Crystal, Space group, Theory, Remark, Result
TiGa2AlP4, No. 6, DFT (PBE), another spin order may be lower, total spin moment per formula unit 0.58 μB
RhNb3S6, No. 182, DFT (r2SCAN), -, total magnetic moment per formula unit 0.00 μB